[r2SCAN] YVB4 in P6/mmm, No. 191: field gradient Vzz (Y) = -2.43 ×10²¹ V/m², field gradient's asymmetry (Y) = 0.00, field gradient Vzz (V) = -0.96 ×10²¹ V/m², field gradient's asymmetry (V) = 0.00, quadrupole coupling size (V) = 1.21 MHz, highest NQR line (V) = 0.259 MHz
[HSE06] bodieite (Bi2(SO4)(TeO3)2), C_O, 8f site at (0.2, 0.39, 0.01): transition level above valence band (+4/+3) = 2.13 eV, transition level below conduction band (+4/+3) = 2.81 eV, transition level above valence band (+3/+2) = 2.22 eV, transition level below conduction band (+3/+2) = 2.72 eV, transition level above valence band (+2/-2) = 2.86 eV, transition level below conduction band (+2/-2) = 2.08 eV